{"formula": "(11-20) trigonal Fe3AlSi2 surface", "sg": "P-3m1", "case": "no spin", "xc": "DFT (r2SCAN)", "work function Φ [eV]": 4.8}
{"formula": "(110) tetragonal Sc2Ni2Sn surface", "sg": "P4/mbm", "case": "terminated by a half layer of Sn, with Sc beneath", "xc": "DFT (r2SCAN)", "work function Φ [eV]": 4.1}